Simulation summary

| Compound | Space group | measured | Method | Result |
|---|---|---|---|---|
| lanthanum aluminate | No. 140 | LaAlO3 (rhombohedral perovskite, R-3c): density = 6.51 g/cm³ | DFT-r2SCAN | density ρ 6.52 g cm⁻³; energy above the convex hull of competing phases -69 meV atom⁻¹; E_coh 6.83 eV/atom |
| OsCo₂Fe | No. 63 | - | DFT-PBEsol | density ρ 13.74 g cm⁻³; energy above the convex hull of competing phases 49 meV atom⁻¹; density of states at the Fermi energy 1.14 per eV per atom |
| GaMn₂Ge | No. 139 | - | DFT-r2SCAN | density ρ 7.10 g cm⁻³; energy above the convex hull of competing phases 62 meV atom⁻¹; E_coh 3.43 eV/atom; density of states at the Fermi energy 0.43 per eV per atom |
| Sr3GeS2 | C2/m | - | r²SCAN+rVV10 | density ρ 3.91 g cm⁻³; energy above the convex hull of competing phases 137 meV atom⁻¹; E_coh 4.44 eV/atom |
| CdMgGe₂P₄ | No. 82 | - | DFT-r2SCAN | density ρ 3.793 g cm⁻³; average distance from each atom to its closest neighbor 2.387 Å; length of lattice vector a 5.756 Å; unit-cell edge length c 10.72 Å; mean Ge-site bond distance (CN = 4) 2.333 Å |
| InScSe₂ | No. 166 | - | DFT-r2SCAN | density ρ 5.17 g cm⁻³; E_coh 4.23 eV/atom |
| MgAg₂O₂ | No. 2 | - | DFT-r2SCAN | density ρ 6.43 g cm⁻³; energy above the convex hull of competing phases 61 meV atom⁻¹; E_coh 3.84 eV/atom |
| Al₂Fe₅Si | No. 139 | - | DFT-r2SCAN | density ρ 6.32 g cm⁻³ |